compound, space group, method, result
NdTbO3, P3m1, "r²SCAN, at 300 K with vibrations", "mean atomic volume at T = 300 K (r²SCAN, lattice vibrations included) 14.80 Å3/atom"
CsInTe2, C2/c, r²SCAN+rVV10, density 4.87 g/cm^3; cohesive energy per atom 2.99 eV per atom
Fe2P-type BaCl2, -, r²SCAN, "maximum thickness-mode coupling k_t² for longitudinal bulk acoustic waves 4.1 %; maximum longitudinal piezoelectric coefficient d33 16.6 pC/N; maximum longitudinal piezoelectric stress coefficient 0.47 C m⁻²; largest thin-film transverse piezoelectric coefficient e31,f 0.71 C m⁻²; g33,max 162.9 mV m/N; maximum piezoelectric energy-harvesting FOM (e31,f)²/(ε_0ε_r) 5.6 GPa"
Ag3NbTe4, P-43m, "r²SCAN, of the electrons alone, at long wavelengths", Δn 0.000; n 2.683
Ba2InOsO6, Fm-3m, r²SCAN, magnetic moment 0.00 μ_B/atom
Rb3Cu3P2, R-3m, r²SCAN, E_f -0.38 eV per atom
Cu2Fe3S10, P2/m, PBE, magnetic moment 0.00 μ_B/atom
KAu, P6_3/mmc, r²SCAN+rVV10, magnetic moment 0.00 μ_B/atom